Simulation summary

| formula | space group | system | method | remark | surface energy σ [J/m^2] |
|---|---|---|---|---|---|
| BaS₃ (101) | No. 113 | - | DFT-r2SCAN | - | 0.37 |
| MgCu₂In₂S₅ (010) | No. 8 | 7.9 Å thick | DFT-r2SCAN | - | 0.55 |
| Ba4PtAg2 | C2/m | (110) surface, 9.0 Å film | SG4 | doubtful: it includes the strain energy of another functional's geometry | 0.57 |
| In5AlAs3Sb3 | Amm2 | (010) surface, 8.6 Å film | DFT (LDA) | doubtful: it includes the strain energy of another functional's geometry | 0.47 |
| BaSrLaBiO₆ (11̄2) | No. 2 | outermost layer 2 O, subsurface O | DFT-r2SCAN | - | 0.92 |
| CdSb₂ (110) | No. 33 | outermost layer Cd, subsurface CdSb₂ | r2SCAN+rVV10 | - | 0.47 |
| BaCaCrF₇ (001) | No. 13 | outermost layer 3 F, subsurface Ba | r2SCAN+U | - | 0.36 |
| Ga2MoO6 | P42/mnm | (110) surface | DFT-r2SCAN | - | 0.57 |
| alpha-CaGe₂ (101̄1) | - | - | DFT-r2SCAN | - | 0.85 |
| CsMo₃S₃ (101̄0) | No. 176 | 8.0 Å thick | PET-MAD-S 1.6+D3(BJ) (machine-learned potential) | - | 0.32 |
| Fe₃NiP₂ (011) | No. 26 | - | DFT-r2SCAN | - | 1.59 |
| CaV2O6 | C2/m | (110) surface | DFT-r2SCAN | - | 0.67 |
| SrFe₃(P₂O₇)₂ (100) | No. 14 | outermost layer half a layer of FeO₂, subsurface O | r2SCAN+U | - | 0.89 |
| Tb (213̄0) | No. 194 | - | r2SCAN+rVV10 | - | 1.24 |
| TaV₅W₄ (101) | No. 123 | 9.0 Å thick | r2SCAN+SOC | doubtful: it includes the strain energy of another functional's geometry | 3.38 |
| La₅Al₄Br₄ (105) | No. 140 | outermost layer Br, subsurface Br (out of AlBr), La (out of La₃Al₂), La, AlBr, Br, La₂Al₂ (out of La₃Al₂), Br, La, AlBr, Al (out of AlBr), La and La₃Al₂ | r2SCAN+rVV10 | - | 0.75 |